First-principles data

tetragonal Al1 Nb2 Sc1 [P4/mmm, tetragonal]; PBEsol+DMFT; γel 6.212 mJ/(mol K²)
rhombohedral Ir3 Ni1 Zr2 [R3̄m, rhombohedral]; PBEsol+DMFT; γel 15.642 mJ/(mol K²)